First-principles data

At the PBEsol+D3(BJ) level, Mg₄Bi₂AsPO₁₂ in Amm2 (remark: doubtful: it includes the strain energy of another functional's geometry) shows an alloy formation enthalpy from the Cmcm parent compounds Mg₂BiPO₆ and Mg₂BiAsO₆ of 2.698 meV per atom.